Computed values

ZnInGaO4 (space group R3m) by DFT-r2SCAN → rms displacement at 298 K (Zn, c) 0.078 Å, rms displacement at 298 K (Zn, perpendicular to c) 0.080 Å, rms displacement at 298 K (In, c) 0.084 Å, rms displacement at 298 K (In, perpendicular to c) 0.059 Å, rms displacement at 298 K (Ga, c) 0.066 Å, rms displacement at 298 K (Ga, perpendicular to c) 0.062 Å
BaAg3F12 (space group R-3c) by DFT-r2SCAN → states at the Fermi level per eV per atom of its element (Ag 4d) 0.62, states at the Fermi level per eV per atom of its element (Ba 5d) 0.009, states at the Fermi level per eV per atom of its element (F 2p) 0.64